DFT results

According to r2SCAN+rVV10, La₆BiP₂Te₃ (space group C2/m) has an interband imaginary permittivity ε″ at 0.5 eV of 47, an interband imaginary permittivity ε″ at 0.75 eV of 16, an interband imaginary permittivity ε″ at 1 eV of 6.8, an interband imaginary permittivity ε″ at 1.25 eV of 3.2, an interband imaginary permittivity ε″ at 1.5 eV of 1.8 and an interband imaginary permittivity ε″ at 2 eV of 3.7.
According to r2SCAN meta-GGA, Sr₂MgZn₃Si₄ (space group P4̄m2) has an interband imaginary permittivity ε″ at 0.5 eV of 25, an interband imaginary permittivity ε″ at 0.75 eV of 13, an interband imaginary permittivity ε″ at 1 eV of 9.7, an interband imaginary permittivity ε″ at 1.25 eV of 8.3, an interband imaginary permittivity ε″ at 1.5 eV of 8.6 and an interband imaginary permittivity ε″ at 2 eV of 15.
At the r2SCAN meta-GGA level, Pd2Cu2As (space group C2/c) shows an interband imaginary permittivity ε″ at 3 eV of 11 and an interband imaginary permittivity ε″ at 5 eV of 6.6.
According to r2SCAN meta-GGA, Sc₅PtAg₄ (space group P4/mmm) has an interband imaginary permittivity ε″ at 0.5 eV of 55, an interband imaginary permittivity ε″ at 0.75 eV of 19, an interband imaginary permittivity ε″ at 1 eV of 9.6, an interband imaginary permittivity ε″ at 1.25 eV of 7.2, an interband imaginary permittivity ε″ at 1.5 eV of 6.8 and an interband imaginary permittivity ε″ at 2 eV of 6.1.
At the r2SCAN meta-GGA level, Ca₅Ag₄Sn (space group P4/mmm) shows an interband imaginary permittivity ε″ at 0.5 eV of 53, an interband imaginary permittivity ε″ at 0.75 eV of 18, an interband imaginary permittivity ε″ at 1 eV of 15, an interband imaginary permittivity ε″ at 1.25 eV of 14, an interband imaginary permittivity ε″ at 1.5 eV of 9.9 and an interband imaginary permittivity ε″ at 2 eV of 6.0.
At the r2SCAN meta-GGA level, SrMgAu2In (space group I-4m2) shows an interband imaginary permittivity ε″ at 3 eV of 6.0 and an interband imaginary permittivity ε″ at 5 eV of 5.0.
According to r2SCAN+rVV10, RbZr₂Se₆ (space group Immm) has an interband imaginary permittivity ε″ at 0.5 eV of 0.00, an interband imaginary permittivity ε″ at 0.75 eV of 0.14, an interband imaginary permittivity ε″ at 1 eV of 0.31, an interband imaginary permittivity ε″ at 1.25 eV of 0.79, an interband imaginary permittivity ε″ at 1.5 eV of 1.8 and an interband imaginary permittivity ε″ at 2 eV of 3.6.
At the r2SCAN meta-GGA level, NbW₂Mo (space group Fm3̄m) shows an interband imaginary permittivity ε″ at 3 eV of 22 and an interband imaginary permittivity ε″ at 5 eV of 24.
At the r2SCAN+rVV10 level, ThSbSe (space group P4/nmm) shows an interband imaginary permittivity ε″ at 0.5 eV of 20, an interband imaginary permittivity ε″ at 0.75 eV of 12, an interband imaginary permittivity ε″ at 1 eV of 12, an interband imaginary permittivity ε″ at 1.25 eV of 8.5, an interband imaginary permittivity ε″ at 1.5 eV of 7.3 and an interband imaginary permittivity ε″ at 2 eV of 5.3.
According to r2SCAN+rVV10, TaBS (space group P3̄m1) has an interband imaginary permittivity ε″ at 0.5 eV of 27, an interband imaginary permittivity ε″ at 0.75 eV of 29, an interband imaginary permittivity ε″ at 1 eV of 22, an interband imaginary permittivity ε″ at 1.25 eV of 13, an interband imaginary permittivity ε″ at 1.5 eV of 6.6 and an interband imaginary permittivity ε″ at 2 eV of 8.1.
According to r2SCAN meta-GGA, Y₂Pt₆P (space group R3̄m) has an interband imaginary permittivity ε″ at 3 eV of 12 and an interband imaginary permittivity ε″ at 5 eV of 7.4.
According to r2SCAN meta-GGA, Ba₂AgAu₄Ga₃ (space group P4̄m2) has an interband imaginary permittivity ε″ at 0.5 eV of 64, an interband imaginary permittivity ε″ at 0.75 eV of 39, an interband imaginary permittivity ε″ at 1 eV of 32, an interband imaginary permittivity ε″ at 1.25 eV of 26, an interband imaginary permittivity ε″ at 1.5 eV of 24 and an interband imaginary permittivity ε″ at 2 eV of 16.
According to r2SCAN meta-GGA, AgZn₃ (space group P6̄m2) has an interband imaginary permittivity ε″ at 0.5 eV of 79, an interband imaginary permittivity ε″ at 0.75 eV of 68, an interband imaginary permittivity ε″ at 1 eV of 33, an interband imaginary permittivity ε″ at 1.25 eV of 27, an interband imaginary permittivity ε″ at 1.5 eV of 25 and an interband imaginary permittivity ε″ at 2 eV of 29.
According to r2SCAN meta-GGA, PdGa₆ (space group Cmcm) has an interband imaginary permittivity ε″ at 3 eV of 13 and an interband imaginary permittivity ε″ at 5 eV of 5.4.
According to r2SCAN meta-GGA, NiPd (space group Cmcm) has an interband imaginary permittivity ε″ at 0.5 eV of 91, an interband imaginary permittivity ε″ at 0.75 eV of 57, an interband imaginary permittivity ε″ at 1 eV of 45, an interband imaginary permittivity ε″ at 1.25 eV of 42, an interband imaginary permittivity ε″ at 1.5 eV of 34 and an interband imaginary permittivity ε″ at 2 eV of 22.
At the r2SCAN meta-GGA level, CaMnIrSi2 (space group I-4m2) shows an interband imaginary permittivity ε″ at 0.5 eV of 18, an interband imaginary permittivity ε″ at 0.75 eV of 32, an interband imaginary permittivity ε″ at 1 eV of 25, an interband imaginary permittivity ε″ at 1.25 eV of 19, an interband imaginary permittivity ε″ at 1.5 eV of 19 and an interband imaginary permittivity ε″ at 2 eV of 19.
At the r2SCAN meta-GGA level, Ba₂PdAu₆Si (space group R3̄m) shows an interband imaginary permittivity ε″ at 0.5 eV of 47, an interband imaginary permittivity ε″ at 0.75 eV of 27, an interband imaginary permittivity ε″ at 1 eV of 22, an interband imaginary permittivity ε″ at 1.25 eV of 22, an interband imaginary permittivity ε″ at 1.5 eV of 19 and an interband imaginary permittivity ε″ at 2 eV of 14.
At the r2SCAN meta-GGA level, ErCuIn (space group P6̄2m) shows an interband imaginary permittivity ε″ at 0.5 eV of 23, an interband imaginary permittivity ε″ at 0.75 eV of 42, an interband imaginary permittivity ε″ at 1 eV of 36, an interband imaginary permittivity ε″ at 1.25 eV of 31, an interband imaginary permittivity ε″ at 1.5 eV of 30 and an interband imaginary permittivity ε″ at 2 eV of 15.
At the r2SCAN meta-GGA level, NiCuZn (space group Imm2) shows an interband imaginary permittivity ε″ at 0.5 eV of 41, an interband imaginary permittivity ε″ at 0.75 eV of 26, an interband imaginary permittivity ε″ at 1 eV of 30, an interband imaginary permittivity ε″ at 1.25 eV of 25, an interband imaginary permittivity ε″ at 1.5 eV of 21 and an interband imaginary permittivity ε″ at 2 eV of 15.
According to r2SCAN meta-GGA, Sc₄AuCBi (space group Cmcm) has an interband imaginary permittivity ε″ at 3 eV of 13 and an interband imaginary permittivity ε″ at 5 eV of 8.2.
According to r2SCAN meta-GGA, LaMgPd4Al2 (space group R-3m) has an interband imaginary permittivity ε″ at 0.5 eV of 125, an interband imaginary permittivity ε″ at 0.75 eV of 63, an interband imaginary permittivity ε″ at 1 eV of 43, an interband imaginary permittivity ε″ at 1.25 eV of 29, an interband imaginary permittivity ε″ at 1.5 eV of 18 and an interband imaginary permittivity ε″ at 2 eV of 8.6.
According to r2SCAN meta-GGA, Sc₂Mg₂Pd (space group I4/mmm) has an interband imaginary permittivity ε″ at 3 eV of 10 and an interband imaginary permittivity ε″ at 5 eV of 8.6.
At the r2SCAN meta-GGA level, La₃IrPt₂Ga₃ (space group P6̄2m) shows an interband imaginary permittivity ε″ at 3 eV of 12 and an interband imaginary permittivity ε″ at 5 eV of 9.5.
At the r2SCAN meta-GGA level, ScTi₅C₆ (space group C2/m) shows an interband imaginary permittivity ε″ at 0.5 eV of 36, an interband imaginary permittivity ε″ at 0.75 eV of 35, an interband imaginary permittivity ε″ at 1 eV of 30, an interband imaginary permittivity ε″ at 1.25 eV of 24, an interband imaginary permittivity ε″ at 1.5 eV of 17 and an interband imaginary permittivity ε″ at 2 eV of 13.
According to r2SCAN meta-GGA, ScZr₅ (space group Cmmm) has an interband imaginary permittivity ε″ at 0.5 eV of 67, an interband imaginary permittivity ε″ at 0.75 eV of 43, an interband imaginary permittivity ε″ at 1 eV of 41, an interband imaginary permittivity ε″ at 1.25 eV of 31, an interband imaginary permittivity ε″ at 1.5 eV of 25 and an interband imaginary permittivity ε″ at 2 eV of 17.
At the r2SCAN+U level, CaEu₂Cu₂O₆ (space group C2/c) shows an interband imaginary permittivity ε″ at 0.5 eV of 13, an interband imaginary permittivity ε″ at 0.75 eV of 4.5, an interband imaginary permittivity ε″ at 1 eV of 3.6, an interband imaginary permittivity ε″ at 1.25 eV of 2.0, an interband imaginary permittivity ε″ at 1.5 eV of 0.70 and an interband imaginary permittivity ε″ at 2 eV of 0.38.
According to r2SCAN meta-GGA, Sr₂AgAu₆Ga (space group C2/m) has an interband imaginary permittivity ε″ at 3 eV of 5.9 and an interband imaginary permittivity ε″ at 5 eV of 4.5.
According to r2SCAN meta-GGA, V3AsN (space group Cmcm) has an interband imaginary permittivity ε″ at 3 eV of 15 and an interband imaginary permittivity ε″ at 5 eV of 10.
At the r2SCAN meta-GGA level, Sc₂Rh₆P (space group Fm3̄m) shows an interband imaginary permittivity ε″ at 3 eV of 18 and an interband imaginary permittivity ε″ at 5 eV of 7.7.
At the r2SCAN meta-GGA level, Sr5MgGa4 (space group P4/mmm) shows an interband imaginary permittivity ε″ at 0.5 eV of 47, an interband imaginary permittivity ε″ at 0.75 eV of 41, an interband imaginary permittivity ε″ at 1 eV of 23, an interband imaginary permittivity ε″ at 1.25 eV of 18, an interband imaginary permittivity ε″ at 1.5 eV of 17 and an interband imaginary permittivity ε″ at 2 eV of 11.
According to r2SCAN meta-GGA, SrAg2GaAl (space group P4/nmm) has an interband imaginary permittivity ε″ at 3 eV of 3.5 and an interband imaginary permittivity ε″ at 5 eV of 4.2.
According to r2SCAN meta-GGA, YZr₃C₂S₂ (space group P3m1) has an interband imaginary permittivity ε″ at 3 eV of 9.9 and an interband imaginary permittivity ε″ at 5 eV of 7.4.